Simulation summary

We ran LDA on antifluorite dipotassium telluride (-1% biaxial strain in the (001) plane) and found that its average electron effective mass is 0.28 m0.
When GeSiTa (P4/nmm, tetragonal) is calculated with PBEsol, the ρ(300 K) is 10.4 μΩ·cm. As measured, GeSiTa (P6222) has a resistivity of 60 μΩ cm (298 K).
When a (110) slab of niobium monophosphide (NbP) (I4<sub>1</sub>md, tetragonal) (7.0 Å film) is calculated with rSCAN (remark: doubtful: it includes the strain energy of another functional's geometry), the surface energy is 2.29 J/m^2.
We ran PBE on Cu<sub>2</sub>Ga<sub>6</sub>ThU (P4mm, tetragonal) and found that its largest site-resolved magnetic moment is 2.39 μB, its μ_0M_s is 0.18 T, its unsigned degree of spin polarisation at E<sub>F</sub> is 61 % and its energy gain of the FM state over the most stable alternative spin configuration is 4 meV per magnetic atom.